First-principles data

compound  space group  case  method  remark  result
FeRh2Al3  P4/mmm  neutral missing Fe atom (V_Fe), 24-atom cell, chemical potentials of the pure elements  HSE06  doubtful: it includes the strain energy of another functional's geometry  formation enthalpy 0.31 eV
CaZn6Si2  P4/mmm  -  r2SCAN  -  bare intraband plasma frequency ħω_p 6.01 eV; lowest bare plasma energy over all polarisations 5.67 eV; lowest plasmon frequency 13.65 eV; localised surface plasmon Q factor (−ε1/ε2) for 633 nm light 0.34; absorptance averaged over the solar spectrum in the opaque limit 34 %; visible light transmittance of a 10 nm film 18 %
MgPd6Al8  R-3  -  r2SCAN  -  perceptual lightness L* 76; redness (a*) -5; CIE 1976 b* coordinate 10; C* value in CIELAB color space 11
LaNi2Si2  I4/mmm  -  r2SCAN  -  product of resistivity and electron mean free path along the least favourable axis 12.2 ×10⁻¹⁶ Ω m²
SrPu(PO4)2  C2/m  -  r2SCAN  -  cell volume per atom 14.2 Å^3/atom
L21 Ni2CuSb  -  -  SCAN  -  cell volume per atom 12.9 Å^3/atom
Ag2MnGeTe4  Pmn2_1  -  HSE06  -  theoretical minimum direct band gap 0.96 eV; theoretical band gap in the presence of spin-orbit coupling 0.86 eV
YVN2  P6_3/mmc  -  r2SCAN  -  mh* (ab plane) 0.46 m_e; c-axis hole effective mass 4.1 m_e